First-principles data

GGA-PBEsol run on Sc₆ZnAl₅ (#65) finished: cell volume V = 447.0 Å³, number of atoms in the cell = 24
r2SCAN+rVV10 run on InAlNbSe₅ (#5) finished: unit cell volume = 1655 Å³, number of formula units Z = 8
PET-MAD-S 1.6 (machine-learned potential) run on Ag2FBr (Amm2) finished: cell volume = 157.4 Å³, number of formula units Z = 2
r2SCAN+D3(BJ)-ATM run on hafnium orthosilicate (HfSiO₄) (#141) finished: unit-cell volume (24 atoms) = 257.6 Å³
HSE06+D3 run on LuF3 (R-3) finished: unit cell volume (hexagonal axes, Z = 6) = 418.3 Å³, volume per atom = 17.43 Å³
GGA-PBEsol run on Fe2AlB2 (P4/mbm) finished: cell volume V = 86.68 Å³, number of formula units Z = 2
PET-OMAD-S+D3(BJ) (machine-learned potential) run on B₅P₂As₂Sb (#119) finished: unit-cell volume (Z = 2) = 263.9 Å³
GGA-PBE run on CsKTeCl6 (F-43m) finished: cell volume (Z = 4) = 1178 Å³